DFT results

Within GGA-PBEsol, barium iodide (space group Pnma) is found to have a static relative permittivity of 11.8.
WPo3O9 (space group P63) was studied in r2SCAN+rVV10, where its static relative permittivity equals 103.0.
Within GGA-PBE, OsPAs (space group Pmn21) (remark: doubtful) is found to have a static relative permittivity of 32.2.
LuThO3I (space group P4/nmm) was studied in r2SCAN+rVV10, where its static relative permittivity equals 16.2.